Calculated properties

DFT-r2SCAN run on intermetallic Y2AuIn (Amm2, No. 38) finished: shear modulus = 34.2 GPa, Young's modulus = 88.9 GPa, Poisson ratio = 0.30, density = 7.89 g/cm³, hydrostatic bulk modulus = 73.0 GPa, universal anisotropy index = 1.5
DFT-r2SCAN run on intermetallic Hf5Fe4Pt (P4/mmm, No. 123) finished: shear modulus = 71.1 GPa, Young's modulus = 186 GPa, Poisson ratio = 0.31, density = 13.5 g/cm³, hydrostatic bulk modulus = 160 GPa, universal anisotropy index = 0.25
DFT-r2SCAN run on intermetallic La3Ag2Al9 (Immm, No. 71) finished: shear modulus = 47.9 GPa, Young's modulus = 119 GPa, Poisson ratio = 0.24, density = 4.92 g/cm³, hydrostatic bulk modulus = 76.5 GPa, universal anisotropy index = 0.32
DFT-r2SCAN run on intermetallic Mg14HfSn (Amm2, No. 38) finished: shear modulus = 22.0 GPa, Young's modulus = 56.9 GPa, Poisson ratio = 0.29, density = 2.97 g/cm³, hydrostatic bulk modulus = 46.1 GPa, universal anisotropy index = 0.44
DFT-r2SCAN run on Sc6CO5 (C2/m, No. 12) finished: shear modulus = 127 GPa, Young's modulus = 309 GPa, Poisson ratio = 0.22, density = 4.44 g/cm³, hydrostatic bulk modulus = 184 GPa, universal anisotropy index = 0.09
r2SCAN+rVV10 run on NbPdTe5 (Pnma) finished: shear modulus = 15.7 GPa, Young's modulus = 41.0 GPa, Poisson ratio = 0.31, density = 7.20 g/cm³, hydrostatic bulk modulus = 26.3 GPa, universal anisotropy index = 5.2
DFT-r2SCAN run on BaMnGa2Ge (barium manganese gallium germanide) (P4/mmm, No. 123) finished: shear modulus = 38.7 GPa, Young's modulus = 93.4 GPa, Poisson ratio = 0.21, density = 6.08 g/cm³, hydrostatic bulk modulus = 53.2 GPa, universal anisotropy index = 1.9
DFT-r2SCAN run on Y2PdSi3 (yttrium palladium silicide) (Fmmm, No. 69) finished: shear modulus = 69.5 GPa, Young's modulus = 172 GPa, Poisson ratio = 0.24, density = 5.24 g/cm³, hydrostatic bulk modulus = 105 GPa, universal anisotropy index = 0.26
DFT-r2SCAN run on intermetallic CaLa2Co4Ga2 (C2/m, No. 12) finished: shear modulus = 27.0 GPa, Young's modulus = 72.2 GPa, Poisson ratio = 0.34, density = 6.42 g/cm³, hydrostatic bulk modulus = 72.5 GPa, universal anisotropy index = 2.2
DFT-r2SCAN run on intermetallic HfTiZnIn (P4mm, No. 99) finished: shear modulus = 59.9 GPa, Young's modulus = 151 GPa, Poisson ratio = 0.26, density = 9.13 g/cm³, hydrostatic bulk modulus = 107 GPa, universal anisotropy index = 0.45
r2SCAN+rVV10 run on C14H32I4P2Se2 (P-1) finished: shear modulus = 5.5 GPa, Young's modulus = 14.0 GPa, Poisson ratio = 0.28, density = 2.44 g/cm³, hydrostatic bulk modulus = 10.2 GPa, universal anisotropy index = 1.1
DFT-r2SCAN run on intermetallic SrLa5In4 (P4/mmm, No. 123) finished: shear modulus = 16.8 GPa, Young's modulus = 43.5 GPa, Poisson ratio = 0.30, density = 5.94 g/cm³, hydrostatic bulk modulus = 35.3 GPa, universal anisotropy index = 2.0
DFT-r2SCAN run on intermetallic Hf2NbIn (Fm-3m, No. 225) finished: shear modulus = 47 GPa, Young's modulus = 126 GPa
r2SCAN+rVV10 run on Cs2AgCl7 (I4/mmm) finished: shear modulus = 8.1 GPa, Young's modulus = 21.3 GPa, Poisson ratio = 0.31, density = 3.46 g/cm³, hydrostatic bulk modulus = 18.8 GPa, universal anisotropy index = 3.7
DFT-r2SCAN run on Heusler TbCu2In finished: shear modulus = 44 GPa, Young's modulus = 115 GPa
r2SCAN+U run on V2P3O10 (P21/m) finished: shear modulus = 60 GPa, Young's modulus = 154 GPa